According to DFT-r2SCAN, β-NbON has a highest polar longitudinal frequency of 805 cm-1.
According to DFT-r2SCAN, K3GaO3 in C2/m has a highest polar longitudinal frequency of 670 cm-1.
At the r2SCAN and r2SCAN+rVV10 level, BaLaCuSe3 in Pnma shows a highest polar longitudinal frequency of 216 cm-1.
According to r2SCAN and HSE06, ordered Ba0.5Sr0.5CuO2 in Amm2 has a highest polar longitudinal frequency of 669 cm-1.
At the DFT-r2SCAN level, ZnF2 in Pbcn shows a highest polar longitudinal frequency of 507 cm-1.
According to r2SCAN+U and HSE06, MnF3 in C2/c has a highest polar longitudinal frequency of 718 cm-1.
At the DFT-r2SCAN level, BaPt(PO4)2 in C2/m shows a highest polar longitudinal frequency of 1178 cm-1.
At the DFT-r2SCAN level, CaGa2P2 in P63/mmc shows a highest polar longitudinal frequency of 361 cm-1.
At the r2SCAN and r2SCAN+rVV10 level, GeSe2 in Fdd2 shows a highest polar longitudinal frequency of 328 cm-1.
At the r2SCAN and r2SCAN+rVV10 level, CH3Cl3Te in P2_1/c shows a highest polar longitudinal frequency of 3182 cm-1.
According to r2SCAN and HSE06, MnRh2S4 in Fd-3m has a highest polar longitudinal frequency of 346 cm-1.
According to r2SCAN+U and HSE06, LiFeP2O7 in P21 has a highest polar longitudinal frequency of 1257 cm-1.